Q: What does r2SCAN+rVV10 give for YGaF6 (C2/m)?
A: The in-plane m_e* is 0.61 m_0, the electron DOS effective mass is 0.61 m_0, the conduction-band effective DOS at room temperature is 1.2e+19 cm^-3, the energy separation between the two lowest conduction bands is 1.73 eV, the hole eff. mass is 2.8 m_0 and the hole effective mass parallel to the layers is 12 m_0.

Task: estimate the r2SCAN+rVV10 result for Sn2TeSe3 (Pm).
Answer: in-plane m_e* 0.35 m_0, electron DOS effective mass 0.73 m_0, conduction-band effective DOS at room temperature 1.6e+19 cm^-3, energy separation between the two lowest conduction bands 0.21 eV, hole eff. mass 0.44 m_0 and hole effective mass parallel to the layers 0.33 m_0

Task: estimate the r2SCAN+rVV10 result for YO(NO3) (Pcca).
Answer: in-plane m_e* 9.2 m_0, electron DOS effective mass 14 m_0, conduction-band effective DOS at room temperature 1.4e+21 cm^-3, energy separation between the two lowest conduction bands 0.00 eV, hole eff. mass 2.6 m_0 and hole effective mass parallel to the layers 1.7 m_0

Task: estimate the r2SCAN+U+rVV10 result for O9 Re2 V1 (Cmc21).
Answer: in-plane m_e* 2.2 m_0, electron DOS effective mass 3.7 m_0, conduction-band effective DOS at room temperature 1.8e+20 cm^-3, E(next same-spin CB) − E(lowest CB) 0.01 eV, DOS effective mass m*_DOS (holes) 17 m_0 and N_v at room temperature 1.7e+21 cm^-3

Task: estimate the r2SCAN+rVV10 result for Br8 Na2 Os1 Tl1 (P2/m).
Answer: in-plane m_e* 0.66 m_0, electron DOS effective mass 2.1 m_0, conduction-band effective DOS at room temperature 7.6e+19 cm^-3, E(next same-spin CB) − E(lowest CB) 0.10 eV, hole eff. mass 6.8 m_0 and hole effective mass parallel to the layers 7.9 m_0